Calculated properties

Task: estimate the optB86b-vdW result for CsCdInTe3 in C2/c.
Answer: volume of the conventional unit cell (96 atoms) 3870 Å³

Q: What does r²SCAN+rVV10 give for Zn2Pb2BiAsSb2 in P1?
A: The volume of the conventional unit cell (8 atoms) is 251.4 Å³.

Q: What does HSE06 hybrid DFT give for In3S2 in C2/m?
A: The volume of the conventional unit cell is 249.1 Å³ and the number of atoms in the cell is 10.

Q: What does r2SCAN meta-GGA give for Ta2O5 in Pmm2?
A: The volume of the conventional unit cell (14 atoms) is 174.5 Å³.